Computed values

With DFT-r2SCAN, we obtain for CuZnF6 in R-3, rhombohedral a mean Bader charge (Cu) of 1.83 e, a mean Bader charge (Zn) of 1.70 e and a mean Bader charge (F) of -0.59 e. With DFT-r2SCAN, we obtain for HfCrAl6 in P4/mmm, tetragonal a formation energy of -0.28 eV/atom. With DFT-r2SCAN, we obtain for RbKLiAlF6 in R-3m, rhombohedral an electron mass (in the ab plane) of 0.55 m_e and an electron mass (along c) of 0.54 m_e. Calculations on Pb4SiGe3 in P3m1, trigonal (-0.75% equibiaxial strain in (10-10)) with DFT-PBEsol yield a calculated band gap of 0.00 eV. With DFT-r2SCAN, we obtain for Sc6PdAl5 in Cmmm, orthorhombic a bulk modulus of 86 GPa. With RPA@r2SCAN, we obtain for ZrOsIrAl in F-43m, cubic a formation energy of -0.79 eV/atom. Calculations on Pt3Cu2Ge in Cmmm, orthorhombic with HSEsol yield a density of states within about 0.2 eV of the Fermi level of 0.239 states/eV per atom. With r2SCAN with spin–orbit coupling, we obtain for holes in HgSnS in Cmcm (remark: The undoped crystal's own electrons and holes change the coefficient by 10 μV/K or more up to 10²⁰ per cm³ at 300 K, up to 10²⁰ at 600 K and up to 10²⁰ at 900 K, and the second set's often at heavier doping and lower temperature too. Those values, of which some even have their sign reversed, hang on the overlap, and on giving electrons and holes the same relaxation time. r2SCAN can close a real gap. HSE06 gives these bands no gap) a highest power factor over relaxation time (300 K) of 2.3 ×10¹⁰ W/(m K² s), a highest power factor over relaxation time (600 K) of 9.4 ×10¹⁰ W/(m K² s) and a highest power factor over relaxation time (900 K) of 18 ×10¹⁰ W/(m K² s).